At the r2SCAN meta-GGA level, Cs2OsO5 in P6_3/mmc shows a magnetic moment per formula unit of 0.00 μB.

At the r2SCAN meta-GGA level, MnOs(CN)2 in R-3m shows a magnetic moment per formula unit of 0.00 μB.

At the HSE06 hybrid DFT level, Fe3RuCo2Ni2 in Fmm2 (remark: another spin order may be lower) shows a magnetic moment per formula unit of 15.48 μB.

At the r2SCAN meta-GGA level, MgVPd6 in P4/mmm shows a magnetic moment per formula unit of 0.00 μB.